First-principles data

r2SCAN run on V2RuRh [C2/m] finished: plasma frequency ω_p = 3.33 eV, Fermi velocity v_F (rms) = 3.58 ×10⁵ m/s, resistivity–mean free path product (ρλ) = 18.3 ×10⁻¹⁶ Ω m², smallest principal plasma frequency = 2.87 eV, max. plasma freq. = 3.95 eV, ρλ along the most favorable axis = 13.5 ×10⁻¹⁶ Ω m²
r2SCAN run on Cr2As [P4/nmm] finished: plasma frequency ω_p = 2.93 eV, Fermi velocity v_F (rms) = 3.23 ×10⁵ m/s, resistivity–mean free path product (ρλ) = 19.2 ×10⁻¹⁶ Ω m², smallest principal plasma frequency = 2.76 eV, max. plasma freq. = 3.01 eV, ρλ along the most favorable axis = 18.9 ×10⁻¹⁶ Ω m²
r2SCAN run on SrNi3 [R-3m] finished: plasma frequency ω_p = 3.97 eV, Fermi velocity v_F (rms) = 3.54 ×10⁵ m/s, resistivity–mean free path product (ρλ) = 13.9 ×10⁻¹⁶ Ω m², smallest principal plasma frequency = 1.90 eV, max. plasma freq. = 4.68 eV, ρλ along the most favorable axis = 9.91 ×10⁻¹⁶ Ω m²
r2SCAN run on GdPdIn2 [Cmcm] finished: plasma frequency ω_p = 3.79 eV, Fermi velocity v_F (rms) = 5.31 ×10⁵ m/s, resistivity–mean free path product (ρλ) = 20.2 ×10⁻¹⁶ Ω m², smallest principal plasma frequency = 3.49 eV, max. plasma freq. = 3.95 eV, ρλ along the most favorable axis = 18.8 ×10⁻¹⁶ Ω m²
r2SCAN run on NbAu [P4/mmm] finished: plasma frequency ω_p = 6.80 eV, Fermi velocity v_F (rms) = 6.42 ×10⁵ m/s, resistivity–mean free path product (ρλ) = 7.35 ×10⁻¹⁶ Ω m², smallest principal plasma frequency = 5.50 eV, max. plasma freq. = 7.37 eV, ρλ along the most favorable axis = 6.04 ×10⁻¹⁶ Ω m²
r2SCAN run on Sr2Au3Zn5 [P-4m2] finished: plasma frequency ω_p = 5.04 eV, Fermi velocity v_F (rms) = 7.11 ×10⁵ m/s, resistivity–mean free path product (ρλ) = 15.0 ×10⁻¹⁶ Ω m², smallest principal plasma frequency = 3.46 eV, max. plasma freq. = 5.66 eV, ρλ along the most favorable axis = 11.8 ×10⁻¹⁶ Ω m²
r2SCAN run on CaPd4Al6 [P-6m2] finished: plasma frequency ω_p = 5.19 eV, Fermi velocity v_F (rms) = 7.51 ×10⁵ m/s, resistivity–mean free path product (ρλ) = 14.7 ×10⁻¹⁶ Ω m², smallest principal plasma frequency = 4.03 eV, max. plasma freq. = 6.96 eV, ρλ along the most favorable axis = 9.01 ×10⁻¹⁶ Ω m²
r2SCAN run on Sc7Ga2Te2 [Imm2] finished: plasma frequency ω_p = 1.33 eV, Fermi velocity v_F (rms) = 1.69 ×10⁵ m/s, smallest principal plasma frequency = 0.77 eV, max. plasma freq. = 1.95 eV
r2SCAN run on La2YO3 [P-3m1] finished: plasma frequency ω_p = 4.63 eV, Fermi velocity v_F (rms) = 5.22 ×10⁵ m/s, resistivity–mean free path product (ρλ) = 13.0 ×10⁻¹⁶ Ω m², smallest principal plasma frequency = 4.51 eV, max. plasma freq. = 4.85 eV, ρλ along the most favorable axis = 11.7 ×10⁻¹⁶ Ω m²
r2SCAN run on Sc7Pd2Se2 [Imm2] finished: plasma frequency ω_p = 2.05 eV, Fermi velocity v_F (rms) = 1.97 ×10⁵ m/s, resistivity–mean free path product (ρλ) = 24.8 ×10⁻¹⁶ Ω m², smallest principal plasma frequency = 0.89 eV, max. plasma freq. = 3.22 eV, ρλ along the most favorable axis = 10.5 ×10⁻¹⁶ Ω m²
r2SCAN run on Ce9Ni26P12 [P-6m2] finished: plasma frequency ω_p = 1.07 eV, Fermi velocity v_F (rms) = 0.90 ×10⁵ m/s, resistivity–mean free path product (ρλ) = 42.5 ×10⁻¹⁶ Ω m², smallest principal plasma frequency = 0.57 eV, max. plasma freq. = 1.67 eV, ρλ along the most favorable axis = 18.2 ×10⁻¹⁶ Ω m²
r2SCAN run on Sc5Mg4Ga [P4/mmm] finished: plasma frequency ω_p = 2.89 eV, Fermi velocity v_F (rms) = 3.01 ×10⁵ m/s, resistivity–mean free path product (ρλ) = 19.9 ×10⁻¹⁶ Ω m², smallest principal plasma frequency = 2.60 eV, max. plasma freq. = 3.03 eV, ρλ along the most favorable axis = 17.9 ×10⁻¹⁶ Ω m²
r2SCAN run on Y2Pd4P3 [I-4m2] finished: plasma frequency ω_p = 2.89 eV, Fermi velocity v_F (rms) = 5.07 ×10⁵ m/s, resistivity–mean free path product (ρλ) = 33.6 ×10⁻¹⁶ Ω m², smallest principal plasma frequency = 0.88 eV, max. plasma freq. = 3.48 eV, ρλ along the most favorable axis = 23.4 ×10⁻¹⁶ Ω m²
r2SCAN run on Er2Co12P7 [P-6] finished: plasma frequency ω_p = 1.39 eV, Fermi velocity v_F (rms) = 1.47 ×10⁵ m/s, resistivity–mean free path product (ρλ) = 39.9 ×10⁻¹⁶ Ω m², smallest principal plasma frequency = 1.09 eV, max. plasma freq. = 1.85 eV, ρλ along the most favorable axis = 21.6 ×10⁻¹⁶ Ω m²
r2SCAN run on Sc12Fe6Sn [Im-3] finished: plasma frequency ω_p = 1.67 eV, Fermi velocity v_F (rms) = 1.60 ×10⁵ m/s, resistivity–mean free path product (ρλ) = 32.0 ×10⁻¹⁶ Ω m², current spin polarization = 44 %
r2SCAN run on Ba2Ni3Al9 [C2/c] finished: plasma frequency ω_p = 2.61 eV, Fermi velocity v_F (rms) = 4.21 ×10⁵ m/s, resistivity–mean free path product (ρλ) = 32.4 ×10⁻¹⁶ Ω m², smallest principal plasma frequency = 1.64 eV, max. plasma freq. = 2.98 eV, ρλ along the most favorable axis = 25.3 ×10⁻¹⁶ Ω m²
r2SCAN run on LaNi3In2 [P-62m] finished: plasma frequency ω_p = 3.00 eV, Fermi velocity v_F (rms) = 2.75 ×10⁵ m/s, resistivity–mean free path product (ρλ) = 16.8 ×10⁻¹⁶ Ω m², smallest principal plasma frequency = 2.81 eV, max. plasma freq. = 3.35 eV, ρλ along the most favorable axis = 12.1 ×10⁻¹⁶ Ω m²
r2SCAN run on Hf5ZrAl3 [P63/mcm] finished: plasma frequency ω_p = 3.60 eV, Fermi velocity v_F (rms) = 3.57 ×10⁵ m/s, resistivity–mean free path product (ρλ) = 14.0 ×10⁻¹⁶ Ω m², smallest principal plasma frequency = 3.13 eV, max. plasma freq. = 4.40 eV, ρλ along the most favorable axis = 10.1 ×10⁻¹⁶ Ω m²
r2SCAN run on ScZn3 [Fm-3m] finished: plasma frequency ω_p = 5.88 eV, Fermi velocity v_F (rms) = 8.57 ×10⁵ m/s, resistivity–mean free path product (ρλ) = 12.3 ×10⁻¹⁶ Ω m²
r2SCAN run on Ag12Au6Al [R-3] finished: plasma frequency ω_p = 5.58 eV, Fermi velocity v_F (rms) = 8.65 ×10⁵ m/s, resistivity–mean free path product (ρλ) = 14.5 ×10⁻¹⁶ Ω m², smallest principal plasma frequency = 4.81 eV, max. plasma freq. = 5.92 eV, ρλ along the most favorable axis = 13.0 ×10⁻¹⁶ Ω m²
r2SCAN run on V2NiPt6 [Fmmm] finished: plasma frequency ω_p = 4.36 eV, Fermi velocity v_F (rms) = 3.98 ×10⁵ m/s, resistivity–mean free path product (ρλ) = 11.8 ×10⁻¹⁶ Ω m², smallest principal plasma frequency = 3.43 eV, max. plasma freq. = 4.99 eV, ρλ along the most favorable axis = 9.45 ×10⁻¹⁶ Ω m²
r2SCAN run on CaYIn2 [P4/mmm] finished: plasma frequency ω_p = 4.68 eV, Fermi velocity v_F (rms) = 7.19 ×10⁵ m/s, resistivity–mean free path product (ρλ) = 17.0 ×10⁻¹⁶ Ω m², smallest principal plasma frequency = 4.66 eV, max. plasma freq. = 4.72 eV, ρλ along the most favorable axis = 16.7 ×10⁻¹⁶ Ω m²
r2SCAN run on Fe3Rh4Ir2 [C2/m] finished: plasma frequency ω_p = 3.65 eV, Fermi velocity v_F (rms) = 2.73 ×10⁵ m/s, resistivity–mean free path product (ρλ) = 11.8 ×10⁻¹⁶ Ω m², smallest principal plasma frequency = 1.84 eV, max. plasma freq. = 5.49 eV, ρλ along the most favorable axis = 5.92 ×10⁻¹⁶ Ω m²
r2SCAN run on Ni6Cu5Sn [Cmmm] finished: plasma frequency ω_p = 5.15 eV, Fermi velocity v_F (rms) = 4.44 ×10⁵ m/s, resistivity–mean free path product (ρλ) = 9.01 ×10⁻¹⁶ Ω m², smallest principal plasma frequency = 4.86 eV, max. plasma freq. = 5.58 eV, ρλ along the most favorable axis = 8.10 ×10⁻¹⁶ Ω m²